Calculated properties

Within PET-OMat-S (machine-learned potential), monoclinic Mn3Co2Pt3Ni4 (P2/m) (+3.38% shear, axes [100] and [010]) is found to have an energy relative to the unstrained cell of 4.673 meV/atom and a shear stress of 3.476 GPa.

monoclinic C2H5N9O (P2_1/c) was studied in hybrid DFT (HSE06), where its calculated least direct gap equals 5.20 eV and its calculated band gap with spin-orbit coupling equals 5.16 eV.

RhSi(110) on AlInAs2(112) [zincblende (110)] was studied in r2SCAN+rVV10 (remark: this method failed a lab check: work of separation), where its work of separation equals 1.35 J/m².

Within r2SCAN with HSE06 band edges, F on Cl's site in Hg2P3Cl (C2/c) (in the growth that favours it most) is found to have a formation energy with Fermi level at valence band top (charge 0) of 0.69 eV, a formation energy with Fermi level at valence band top (charge -1) of 2.72 eV and a formation energy with Fermi level at valence band top (charge -2) of 4.16 eV.

Within r2SCAN+rVV10, MgBe2N2(0001) on GaAs(111)A, coincidence cell 3 is found to have a work of separation of 0.542 J/m², a shortest distance across of 2.35 Å and an interface dipole of -1.08 eV.

Within DFT (r2SCAN), LaCCl (C2/m) is found to have a magnetic moment of 0.00 μB/atom.

Within DFT (r2SCAN), CaZn4 (I4/mmm) is found to have a states at the Fermi level of 0.46 per eV per atom.

Within DFT (r2SCAN), rhombohedral Ta2Ru3Sn2 (R3m) (remark: signs depend on the cell's orientation) is found to have an electrons' part of the Pockels coefficient (r33) of -1.64 pm/V, an electrons' part of the Pockels coefficient (r51) of 0.38 pm/V, an electrons' part of the Pockels coefficient (r13) of 0.36 pm/V and an electrons' part of the Pockels coefficient (r22) of -0.09 pm/V.

Within DFT (r2SCAN), tetragonal BaIn2Ge2 (I4/mmm) is found to have a states at the Fermi level per eV per atom of its element (Ba 5d) of 0.19, a states at the Fermi level per eV per atom of its element (In 5s) of 0.036, a states at the Fermi level per eV per atom of its element (In 5p) of 0.18, a states at the Fermi level per eV per atom of its element (Ge 4s) of 0.055 and a states at the Fermi level per eV per atom of its element (Ge 4p) of 0.39.

cubic Rb2CaMnCl6 (Fm-3m) was studied in r2SCAN + SOC, where its magnetic anisotropy constant equals -0.015 MJ/m³ and its magnetic anisotropy energy equals -0.026 meV per magnetic atom.

Within r2SCAN and PBEsol+U, CuInCr4S8 (F-43m) is found to have a largest longitudinal e of 0.15 C/m², a largest longitudinal d of 1.5 pC/N, a largest shear d of 2.7 pC/N, a size of hydrostatic d of 0.0 pC/N, a largest longitudinal g of 13.4 mV m/N and a largest thickness coupling k2 of 0.1 %.

Within r2SCAN+U, monoclinic AlVBO5 (P2_1/c) (remark: the magnetic order is undecided) is found to have a largest atomic moment of 0.74 μB, a magnetisation of 0.14 T and a lead of parallel spins over the best other order of -1 meV per magnetic atom.